{"formula": "LuNi2O5", "sg": "Pbam", "xc": "r2SCAN+U", "unit-cell volume (32 atoms) [Å³]": 321.6, "volume per atom [Å³]": 10.05}
{"formula": "CsRbZn2P2", "sg": "P-3m1", "xc": "r²SCAN", "unit cell volume [Å³]": 163.5, "number of formula units Z": 1}
{"formula": "CsTlIBr", "sg": "P4/mmm", "xc": "PET-MAD-S 1.6 (machine-learned potential)", "unit cell volume [Å³]": 191.2, "number of atoms in the cell": 4}
{"formula": "B1 lithium chloride", "xc": "PBEsol", "cell volume V [Å³]": 129.8, "number of formula units Z": 4}